Formula & Space group & System & Method & Remark & Result \\
\hline
cubic Cs$_2$RbCeCl$_6$ & Fm-3m & - & r2SCAN+U & - & site-projected magnetic moment of Ce 0.99 Bohr magnetons \\
amorphous In75Zn13Ge12 oxide & - & - & r2SCAN+rVV10 & a learned potential made the glass & harmonic vibrational heat capacity per unit mass at 100 K 0.176 J/(g K); harmonic vibrational heat capacity per unit mass at 150 K 0.253 J/(g K); harmonic vibrational heat capacity per unit mass at 200 K 0.311 J/(g K); harmonic vibrational heat capacity per unit mass at 250 K 0.354 J/(g K); harmonic vibrational heat capacity per unit mass at 300 K 0.384 J/(g K); harmonic vibrational heat capacity per unit mass at 400 K 0.422 J/(g K) \\
orthorhombic Ag$_3$Zn$_{13}$ & Amm2 & - & r²SCAN & - & Bader volume averaged over Ag sites 17.6 Å^3; Bader volume averaged over Zn sites 14.1 Å^3 \\
In$_2$AsP(001)–Sm interface & - & - & r2SCAN with HSE06 band edges & this method failed a lab check: a barrier's change between two contacts on one III–V crystal; this method failed a lab check: a barrier's change between two nitrides or other such compounds on Si or Ge; 4f levels left out & electron injection barrier -0.25 eV; hole injection barrier 1.00 eV \\
keatite (SiO$_2$) & P4$_3$2$_1$2 & -3% uniaxial strain along [110] & PET-OMat-S (machine-learned potential) & - & E(ε) − E(0) 2.586 meV per atom; uniaxial stress (+ tensile, − compressive) -1.872 GPa \\
zinc-blende BeTe(110) covered by tetragonal AlGaAs$_2$(100) [zincblende (110)] & - & - & HSE & not checked against measurements & valence band offset ΔE$_v$ (positive if lower in the substrate) -0.01 eV; conduction band offset ΔE$_c$ (positive if lower in the substrate) -0.62 eV \\
trigonal Cd$_2$Mg$_2$SeTe$_3$ & P3m1 & - & r²SCAN & - & lowest ω$_{opt}$(Γ) (< 0 if imaginary) 25.04 cm-1 \\
Rb2NaMnF6 & I4/mmm & - & r2SCAN+U & - & depth of the other spin channel's band edge below the valence band maximum 2.10 eV; opposite-spin CBM relative to the overall CBM 2.11 eV \\